Calculated properties

| Crystal | Symmetry | System | Functional | Average volume per atom [Å³ per atom] |
|---|---|---|---|---|
| C$_{28}$H$_{28}$Cl$_{6}$Fe$_{2}$N$_{4}$O$_{2}$S$_{2}$ | P$\bar{1}$, #2 | - | r2SCAN+rVV10 | 11.0 |
| Hf$_{2}$ZrSnS$_{8}$ | P$\bar{1}$, #2 | chemically ordered, P$\bar{1}$ | r2SCAN+D3(BJ) | 22.6 |